{"formula": "Ba2BiCoO6", "sg": "No. 139", "xc": "r2SCAN+U", "mean atomic volume [Å³/atom]": 14.1}
{"formula": "Nb5O2", "sg": "No. 139", "xc": "r2SCAN+D3(BJ)", "mean atomic volume [Å³/atom]": 13.8}
{"formula": "Y2CuAg", "sg": "Fm-3m", "xc": "DFT (r2SCAN)", "mean atomic volume [Å³/atom]": 22.4}
{"formula": "NbNiRh", "sg": "No. 38", "xc": "DFT (r2SCAN)", "mean atomic volume [Å³/atom]": 14.1}
{"formula": "PbB2SO2F2", "sg": "No. 8", "xc": "DFT-LDA", "mean atomic volume [Å³/atom]": 11.8}
{"formula": "SrBaPCl", "sg": "No. 156", "xc": "DFT (r2SCAN)", "mean atomic volume [Å³/atom]": 36.5}
{"formula": "Fe4Ir3Al", "sg": "No. 11", "xc": "DFT (r2SCAN)", "mean atomic volume [Å³/atom]": 13.2}
{"formula": "AcHg2Al2", "sg": "No. 129", "xc": "DFT (r2SCAN)", "mean atomic volume [Å³/atom]": 23.7}
{"formula": "Sc2CuSe", "sg": "No. 63", "xc": "DFT (r2SCAN)", "mean atomic volume [Å³/atom]": 19.1}
{"formula": "ScPtNiGa", "sg": "No. 187", "xc": "DFT-LDA", "mean atomic volume [Å³/atom]": 15.1}
{"formula": "Ta3Ag", "sg": "No. 65", "case": "at 8 GPa", "xc": "DFT (r2SCAN)", "mean atomic volume [Å³/atom]": 17.0}
{"formula": "RhClI2", "sg": "No. 12", "xc": "HSE06+D3", "mean atomic volume [Å³/atom]": 30.4}